r²SCAN gives a hexagonal GaMnS<sub>7</sub>Y<sub>3</sub>(11-20) slab in No. 173 (terminated by Y over YS<sub>2</sub>) a local moment on the manganese atoms nearest the surface of 4.14 μB.
r2SCAN+rVV10 gives the (010) surface of OsBr4 in Pbca (ending in Br over Br and Os) a local moment on the osmium atoms nearest the surface of 1.09 μB.
r2SCAN+U predicts that a monoclinic AgCrCuF<sub>6</sub>(1 1 -1) slab in No. 15 (terminated by half a plane of Ag over F and Cu) has a local moment on the copper atoms nearest the surface of 0.62 μB and a local moment on the chromium atoms nearest the surface of 2.38 μB.
r2SCAN+U gives the (100) surface of K2FeP2O7 in P-421m (ending in O over K) a local moment on the iron atoms nearest the surface of 3.29 μB.
r²SCAN predicts that the (111) surface of MnAl6 in Cmcm (ending in Al over Al and Al) has a local moment on the manganese atoms nearest the surface of 2.77 μB.